DFT results

* Pb2SnS2Te in P-3m1, no. 164: DFT (PBEsol) unit-cell volume 163.6 Å³, number of formula units Z 1, volume per atom 27.26 Å³
* SrNiPdSn in P-6m2: DFT (PBEsol) unit-cell volume 178.3 Å³, number of formula units Z 2, volume per atom 22.29 Å³
* ZrTiZn2Cu2In2 in P-4m2, no. 115: DFT (PBEsol) unit-cell volume 128.4 Å³, number of atoms in the cell 8
* Ga2NP in R3m: PBE+D3(BJ) unit-cell volume (hexagonal axes) 189.7 Å³, number of atoms in the cell 12, volume per atom 15.81 Å³